DFT (PBE) run on MgFeB4 [P6/mmm] (remark: another spin order may be lower) finished: total magnetization per formula unit = 2.27 μB
r2SCAN meta-GGA run on InRhO3 perovskite finished: net magnetic moment = 0.00 μB/formula unit
r2SCAN+rVV10 run on CsRb2VSe3S [Cmc21] finished: magnetic moment = 0.00 μB per formula unit
r2SCAN meta-GGA run on Ba1 Ni1 Sn3 [I4mm] finished: magnetic moment per formula unit = 0.00 μB
r2SCAN+rVV10 run on La1 O3 Sr2 [C2/m] finished: magnetic moment = 0.00 μB/formula unit
HSE06 hybrid DFT run on Fr1 La1 O2 [I-42d] finished: magnetic moment = 0.00 μB per formula unit
revPBE+D3 run on Ge1 Mn1 P2 [I-42d] (remark: D3 may have made this false; in its own antiferromagnetic order) finished: total magnetic moment per formula unit = 0.00 μB
r2SCAN meta-GGA run on Al4 Ir1 Zn2 [Cmcm] finished: net moment = 0.00 μB/formula unit
mBEEF run on Al3 Co1 Ni2 [P3m1] (remark: another spin order may be lower) finished: magnetic moment per formula unit = 1.83 μB
r2SCAN+U run on Ca1 Fe1 Ni1 O6 Sm1 [P-1] (remark: 4f moments left out) finished: total spin moment = 5.0 μB/formula unit
r2SCAN meta-GGA run on Ag1 In1 Zr6 [Fm-3m] finished: total spin moment = 0.00 μB per formula unit
r2SCAN meta-GGA run on BaGa2O4 [P21] finished: total spin moment per formula unit = 0.00 μB
DFT (PBEsol) run on HfZrRu2O8 [C222] (remark: not the ground state) finished: magnetic moment per formula unit = 2.80 μB
r2SCAN+rVV10 run on S1 Se1 Te2 V2 [R3m] (remark: another spin order may be lower) finished: net moment = 2.00 μB/formula unit
r2SCAN meta-GGA run on Al5 Sr1 [P6/mmm] finished: magnetic moment per formula unit = 0.00 μB
r2SCAN+rVV10 run on Be1 Cd3 Te4 [P-43m] finished: net magnetic moment = 0.00 μB/formula unit
r2SCAN meta-GGA run on Al1 Ga3 N4 [Cm] finished: total magnetic moment per formula unit = 0.00 μB
r2SCAN meta-GGA run on N3 Pb1 Y4 [P63/mmc] finished: net magnetic moment = 0.00 μB per formula unit
PBE+U run on Co5B3O9F [Cm] (remark: another spin order may be lower) finished: total magnetic moment per formula unit = 3.01 μB
r2SCAN meta-GGA run on TiO2 [Fd-3m] finished: net magnetic moment = 0.00 μB/formula unit
r2SCAN+rVV10 run on Br1 Hg1 I1 [Cmc21] finished: magnetic moment = 0.00 μB per formula unit
DFT (PBEsol) run on Ti1 Y4 Zn6 Zr1 [C2/m] (remark: doubtful: two programs disagree under PBEsol; another spin order may be lower) finished: total spin moment = 1.00 μB/formula unit
r2SCAN+rVV10 run on F3 O3 Rb3 W1 [R3] finished: total magnetization per formula unit = 0.00 μB
r2SCANh run on Ac1 Cu1 H6 Sr1 [C2] finished: total magnetization per formula unit = 0.00 μB